Calculated properties

We ran HSE06 on hexagonal AgCoS$_2$ in No. 194 and found that its photon energy at which the absorption coefficient reaches 10 μm⁻¹ is 2.448 eV, its reflectivity at 589 nm is 36.83 %, its real refractive index (589 nm) is 4.088, its k at 589 nm is 0.000, its real refractive index (193 nm) is 1.826 and its k at 193 nm is 2.550.
When the neutral Se vacancy in orthorhombic PbSe in No. 63 (in the selenium-rich limit) is calculated with r²SCAN+rVV10, the formation energy is 2.38 eV.
When trigonal Mg$_3$Cu$_8$In in No. 156 is calculated with r2SCAN (remark: metallic, and in good metals electrons carry most of the heat), the bulk-to-shear modulus ratio is 2.84, the speed of sound (longitudinal) is 4.84 km/s, the transverse acoustic velocity is 2.37 km/s, the average acoustic velocity is 2.66 km/s, the Debye temperature is 328 K and the minimum phonon thermal conductivity is 0.91 W/(m K).
We ran r2SCAN on Ti15MnC10 in #160 and found that its formation energy per atom is -0.80 eV/atom.
When hexagonal NbPdGe in No. 187 (using the HfPdGe cell parameters) is calculated with r2SCAN, the nearest-neighbor distance averaged over all atoms is 2.657 Å and the mean bond length between the Nb site and its 14 nearest neighbours is 2.963 Å.
We ran r2SCAN on cubic ScRhPtSn in No. 216 and found that its CIELAB lightness is 68, its a* (CIELAB colour) is 0.00, its yellowness (b*) is -2 and its C* is 2.
We ran r2SCAN on orthorhombic ZrTa$_5$Mo$_6$ in No. 71 and found that its mean atoms-in-molecules (AIM) charge on Zr is 1.15 e, its mean atoms-in-molecules (AIM) charge on Ta is 0.52 e and its mean atoms-in-molecules (AIM) charge on Mo is -0.62 e.
We ran r²SCAN+rVV10 on Si$_{0.441}$N$_{0.559}$:H glass (32 at.% H, density 2.522 g/cm³) (remark: a learned potential made the glass) and found that its average H Born effective charge Z* is -0.06 e, its average N Born effective charge Z* is -2.29 e and its average Si Born effective charge Z* is 2.98 e.
We ran r2SCAN on monoclinic Mg$_4$Ag$_5$Au in No. 12 and found that its Ag 4d PDOS at E$_F$ (states/eV/Ag atom) is 0.029 and its Au 5d PDOS at E$_F$ (states/eV/Au atom) is 0.048.
When Nd2GeB2O8 in Pbcn is calculated with r2SCAN, the hole effective mass along b is 4.0 mₑ, the hole mass parallel to the c-axis is 9.3 mₑ and the a-axis hole mass m$_h$,a is 23 mₑ.
When orthorhombic PrOs$_2$B$_2$ in No. 70 is calculated with r2SCAN, the B a-axis RMS displacement at 298 K is 0.088 Å, the u$_{rms}$(B) along b at 298 K is 0.074 Å and the r.m.s. amplitude of thermal vibration of B along the c-axis at T = 298 K is 0.080 Å.
We ran r²SCAN+rVV10 on CsCmPo2 in R-3m and found that its Cs 5p orbital occupancy per atom is 6.0, its DOS-weighted average of E − E$_{VBM}$ over occupied Cs 5p states is -8.95 eV, its Cm 6d orbital occupancy per atom is 1.8, its occupied Cm 6d band center relative to the VBM is -2.39 eV, its Cm 5f orbital occupancy per atom is 7.1 and its occupied Cm 5f band center relative to the VBM is -3.42 eV.
When monoclinic ordered In$_{0.5}$Al$_{0.5}$Se in No. 8 is calculated with HSE06, the calculated band gap E$_g$ is 1.17 eV.
We ran r2SCAN on monoclinic Y$_2$O$_3$ in No. 12 and found that its formation energy per atom is -3.84 eV/atom. When Y2O3 (C-type, Ia-3) is measured, the formation enthalpy is -1878.2 kJ/mol (298 K).
We ran r2SCAN on cubic UNi$_4$Sn in No. 216 and found that its elastic stiffness C11 is 209 GPa, its elastic stiffness C12 is 134 GPa and its elastic stiffness C44 is 57.1 GPa.
When n-type carriers in tetragonal CaB$_2$C$_2$ in No. 140 is calculated with r²SCAN + spin-orbit coupling (remark: The undoped crystal's own electrons and holes change the coefficient by 10 μV/K or more up to 10¹⁸ per cm³ at 600 K and up to 10¹⁹ at 900 K, and the second set's often at heavier doping and lower temperature too. Those values hang on the gap, and on giving electrons and holes the same relaxation time. r2SCAN usually makes a gap too narrow. HSE06 gives these bands a gap of 0.98 eV), the S at carrier concentration 1e+18 cm⁻³ and T = 300 K is -507 μV/K, the S at carrier concentration 1e+19 cm⁻³ and T = 300 K is -311 μV/K, the S at carrier concentration 1e+20 cm⁻³ and T = 300 K is -133 μV/K and the S at carrier concentration 1e+21 cm⁻³ and T = 300 K is -38 μV/K.
We ran r²SCAN+rVV10 on RhVS4 in Pca21 and found that its atomic volume is 16.5 Å³ per atom.
We ran r²SCAN+rVV10 on NiSi (001) on top of CaWO$_4$ (001) and found that its shortest nearest-neighbor distance across the interface is 1.72 Å and its potential step due to the interface dipole is 0.436 eV.
When KDyMgCl6 in P-31c is calculated with r²SCAN+rVV10, the formation energy per atom is -2.47 eV/atom.
We ran PBEsol on Cs2NiCl5 in P4/mmm and found that its atomic volume is 30.9 Å³ per atom.
When cubic LaAg$_5$ in No. 216 is calculated with optB86b-vdW (remark: doubtful: it includes the strain energy of another functional's geometry), the formation energy per atom is -0.20 eV/atom.
When tetragonal Ca$_8$Pd$_5$Pt in No. 82 is calculated with r2SCAN, the Pd 4d orbital occupancy per atom is 9.7, the palladium 4d band centre (filled states only, Fermi level at zero) is -2.81 eV, the Pt 5d orbital occupancy per atom is 9.6 and the platinum 5d band centre (filled states only, Fermi level at zero) is -2.93 eV.
We ran r2SCAN on triclinic BaAl$_2$GeS$_6$ in No. 1 (remark: signs depend on the cell's orientation) and found that its lattice contribution to the linear electro-optic coefficient r$_{33}$ is 1.67 pm/V, its lattice contribution to the linear electro-optic coefficient r$_{22}$ is 0.92 pm/V, its lattice contribution to the linear electro-optic coefficient r$_{11}$ is 0.35 pm/V, its lattice contribution to the linear electro-optic coefficient r$_{43}$ is -0.59 pm/V, its lattice contribution to the linear electro-optic coefficient r$_{21}$ is -0.91 pm/V and its lattice contribution to the linear electro-optic coefficient r$_{62}$ is -0.68 pm/V.
When a (0 1 0)-oriented surface of orthorhombic SrAl$_2$S$_4$ in No. 70 (terminated by a half layer of Sr, with S beneath, from the bulk band edges) is calculated with HSE06, the surface electron affinity is 1.84 eV.
We ran r2SCAN on cubic MgTiZn$_2$ in No. 225 and found that its electronic density of states at the Fermi level N(E$_F$) is 0.40 per eV per atom.
When n-type carriers in monoclinic Sn$_5$Se$_7$ in No. 12 is calculated with r²SCAN + spin-orbit coupling (remark: The undoped crystal's own electrons and holes change the coefficient by 10 μV/K or more up to 10²¹ per cm³ at 300 K, up to 10²¹ at 600 K and up to 10²¹ at 900 K, and the second set's often at heavier doping and lower temperature too. Those values, of which some even have their sign reversed, hang on the overlap, and on giving electrons and holes the same relaxation time. r2SCAN can close a real gap. HSE06 gives these bands no gap), the S at carrier concentration 1e+18 cm⁻³ and T = 300 K is -6 μV/K, the S at carrier concentration 1e+20 cm⁻³ and T = 300 K is -11 μV/K and the S at carrier concentration 1e+21 cm⁻³ and T = 300 K is -26 μV/K.
We ran rigid-ion Morse (force field) on monoclinic Sr$_2$Zr$_3$O$_8$ in No. 12 and found that its wavenumber of the lowest-lying optical phonon at the Brillouin zone centre (negative if imaginary) is 107.0 cm^-1.
When the (10-10) surface of Ti3IrCo2 in P-3m1 (11.0 Å film) is calculated with vdW-DF-cx, the total magnetic moment per atom is 0.09 μ_B/atom.
When Cs2B12Cl12 in R-3 is calculated with r2SCAN (remark: without LO-TO splitting), the highest Γ-point phonon frequency is 1053 cm^-1.
We ran r2SCAN on CrRhPd6 in P4/mmm (-1% biaxial strain in the (110) plane) (remark: doubtful) and found that its total magnetic moment per atom is 0.00 μ_B/atom.
When orthorhombic TaNb$_6$Mo in No. 65 is calculated with r2SCAN (remark: metallic, and in good metals electrons carry most of the heat), the bulk-to-shear modulus ratio is 5.74, the speed of sound (longitudinal) is 4.87 km/s, the transverse acoustic velocity is 1.83 km/s, the average acoustic velocity is 2.08 km/s, the Debye temperature is 237 K and the minimum phonon thermal conductivity is 0.70 W/(m K).
We ran r2SCAN on CaScHfIr2 in I-4m2 and found that its volume-normalised absorption cross-section of a small spherical particle in water over 400–700 nm is 15 μm²/μm³ and its volume-normalised absorption cross-section of a small spherical particle in water over 700–1350 nm is 7.1 μm²/μm³.